In3PTe3 in Pmn21, no. 31 / r²SCAN+rVV10 / formation energy relative to the convex hull: 16 meV atom⁻¹ / cohesive energy: 3.10 eV/atom / density: 5.51 g cm⁻³ / heat of formation with spin-orbit effects included: -0.382 eV/atom
Ba2Ag2Cd2S5 in C2/m, no. 12 / r2SCAN meta-GGA / volume: 24.7 Å^3/atom
Li2H4TeO6 in C2/m, no. 12 / r²SCAN+D4 / bulk elastic modulus: 54 GPa
AlSbO4 in Cmmm, no. 65, temperature: 300, mass of: Al, mass: 121.8 / Boltzmann equation in r²SCAN, with Al's mass set to 121.8 / coherence fraction κC/(κP + κC) at room temperature from r2SCAN BTE calculations with one element's mass modified: 0.67 % / Γ_4ph/Γ_total of heat-carrying phonons at room temperature (r2SCAN, BTE, mass of one element changed): 3.6 % / phonon mean free path at 50% cumulative lattice thermal conductivity at room temperature (BTE, r2SCAN, one element's mass changed): 66.9 nm / lattice thermal conductivity along the a axis at room temperature from the Boltzmann transport equation in r2SCAN with the atomic mass of one element changed: 25.31 W/(m·K) / r2SCAN lattice thermal conductivity κ_lat in the b direction at room temperature from the Boltzmann transport equation with one element's mass altered: 39.82 W/(m·K) / r²SCAN Boltzmann transport lattice thermal conductivity κ_lat along c at room temperature with an artificial mass for one element: 46.51 W/(m·K)
RbBrCl2 in R-3m / PET-MAD-S 1.6 (machine-learned potential) / lowest optical-branch frequency at the BZ center (negative for an imaginary mode): 58.36 cm^-1
Ba4Cr2WMoO12 in R-3m, no. 166 / r²SCAN+U / Vzz at the Mo nucleus: 14.4 ×10²¹ V/m² / (Vxx − Vyy)/Vzz at the Mo site: 0.00 / Mo quadrupolar coupling magnitude: 7.68 MHz / max. NQR freq. (Mo): 2.30 MHz
ZrAgIn in P-62m, no. 189 / DFT (PBEsol) / mean density of states in a window of roughly ±0.2 eV centred on EF: 0.608 states/eV per atom / Hill-averaged shear modulus GH: 47.28 GPa / Young's modulus (Voigt–Reuss–Hill average): 124.4 GPa / second-order elastic constant C11: 177.5 GPa / second-order elastic constant C12: 75.32 GPa / second-order elastic constant C13: 94.92 GPa
GaAs(100) [F-43m]/SrMoO4(001) [I41/a] stack / r²SCAN+rVV10 with HSE06 band edges / valence band discontinuity ΔEv (positive if higher in the film): 4.31 eV / conduction band discontinuity ΔEc (positive if higher in the film): 0.432 eV
Ca5B3O9F in Cm, no. 8, under +2.25% shear between [100] and [010] / r2SCAN meta-GGA / nearest-neighbor distance averaged over all atoms: 1.690 angstrom / smallest first-neighbour distance of fluorine: 2.365 angstrom / maximum distance from F to its first-shell neighbors: 2.458 angstrom
Ba2YAlSe5 in P-1, no. 2, substitutional F impurity at the Se site, 2i, frac. coords. 0.01 0.76 0.51, growth conditions minimizing the defect's E_form / r²SCAN+rVV10 with HSE06 band edges / E_form at the VBM (q = +1): -1.12 eV / E_form at the VBM (q = 0): 1.36 eV / E_form at the VBM (q = -1): 4.49 eV
Si3Te2O12 in R-3, no. 148 / HSE06 hybrid DFT / formation energy per atom: -1.89 eV/atom
Ca2P2S6 in P21/c, no. 14, missing P atom, in the growth limit that most favours this defect / r²SCAN with HSE06 band edges / E_form at the VBM (q = -3): 10.25 eV
Mn5Ni in P-62m / SevenNet-l3i5 (machine-learned potential) / formation energy per atom: -0.05 eV/atom
Al2GeO4 in Ama2 / r2SCAN meta-GGA / root mean square displacement (RMSD) of Al along the crystallographic a axis at 298 K: 0.077 angstrom / b-axis RMS displacement of Al at 298 K: 0.086 angstrom / rms displacement of Al along c at 298 K: 0.072 angstrom / root mean square displacement (RMSD) of Ge along the crystallographic a axis at 298 K: 0.086 angstrom / b-axis RMS displacement of Ge at 298 K: 0.087 angstrom / rms displacement of Ge along c at 298 K: 0.083 angstrom
4H-CdBr2, negative charge carriers (e⁻) / HSE06 + spin-orbit coupling / maximum power factor divided by relaxation time at room temperature: 2.1 ×10¹⁰ W/(m K² s) / maximum power factor divided by relaxation time at 600 K: 6.0 ×10¹⁰ W/(m K² s) / maximum power factor divided by relaxation time at 900 K: 11 ×10¹⁰ W/(m K² s)
CsRbRhF6 in P3m1, no. 156 / r2SCAN meta-GGA / theoretical bandgap energy: 0.52 eV
Ba4In2O in P21/m, no. 11 / r2SCAN meta-GGA / mean Bader atomic volume of barium: 36.3 Å³ / mean Bader atomic volume of indium: 61.5 Å³ / mean Bader atomic volume of oxygen: 18.7 Å³
BaAuSF in Cmme, Au on Ba's site, in the growth that favours it most / r²SCAN with HSE06 band edges (remark: further charges may be stable) / energy of defect formation with the Fermi level at the gap centre: 1.12 eV
Sr3AsP in P21/c / HSE06 hybrid DFT / theoretical bandgap energy: 1.15 eV
Ba2CoPtN in P4/mmm, no. 123 / r2SCAN meta-GGA / real relative permittivity (n² − k²) at 633 nm: 8.1 / ε″(633 nm): 16
Ba2Rh2Si3Ge3 in C2, no. 5, uniaxially strained by -1.5% along [001] / PET-OMAD-S (machine-learned potential) / lowest optical-branch frequency at the BZ center (negative for an imaginary mode): 78.67 cm^-1
KLiMnBr6 in P312 / r²SCAN+U+rVV10 / VB effective density of states at room temperature: 4.5e+20 cm⁻³ / valence-band separation Ev1 − Ev2 within the VBM spin channel: 0.00 eV / separation of the valence-band edges of the two spin channels: 0.08 eV
Pd8ZnAl2 in C2/m / r2SCAN meta-GGA / volume: 14.5 Å^3/atom
TiPtAu in I4mm, no. 107, (1 1 0) slab, slab thickness = 9.4 Å / HISS+SOC (remark: doubtful: it includes the strain energy of another functional's geometry) / specific surface energy: 1.71 J/m²
CuAl2-type Zr2Ni, uniaxially strained by +0.75% along [110] / DFT (PBEsol) / lowest optical-branch frequency at the BZ center (negative for an imaginary mode): 124.8 cm^-1
AcScPuO6 in P-31c, no. 163 / r²SCAN+U / formation energy per atom: -3.33 eV/atom
NiGe in C2/m, no. 12 / r2SCAN meta-GGA / elastic tensor component C44: 78.6 GPa / elastic tensor component C55: 46.4 GPa / elastic tensor component C66: 79.3 GPa / elastic tensor component C15: -14.5 GPa / elastic tensor component C25: 1.5 GPa / elastic tensor component C35: -27.3 GPa
In2Ga5P4As3 in Cm, no. 8 / DFT-LDA (remark: doubtful: it includes the strain energy of another functional's geometry) / formation energy per atom: -0.30 eV/atom
Ba8SrAu6 in R-3, no. 148 / r²SCAN+rVV10 / ħω_p: 1.55 eV / Fermi velocity vF (rms): 2.80 ×10⁵ m/s / figure of merit ρ0λ: 66.4 ×10⁻¹⁶ Ω m² / lowest plasma frequency ωp: 1.12 eV / largest principal plasma frequency: 2.17 eV / best-axis ρλ: 40.5 ×10⁻¹⁶ Ω m²
o-HfO2 in Pca21, no. 29, substitutional La impurity at the Hf site / PBE0 (remark: the host may rearrange around La_Hf(+1)) / (0/+) level relative to the valence band maximum: 0.97 eV
AsP3 in Cm, at 300 K / r²SCAN+rVV10 / size of cubic forces relative to harmonic forces in per cent for classical thermal motion: 15 / percent 4-phonon contribution to τ⁻¹ of heat-carrying phonons: 11 / coherences' conductivity κC as a percentage of total lattice thermal conductivity: 0.00
Ag(001) on MgTiO3(10−14) (ilmenite structure) / r²SCAN+rVV10 / interface distance d_int: 1.78 angstrom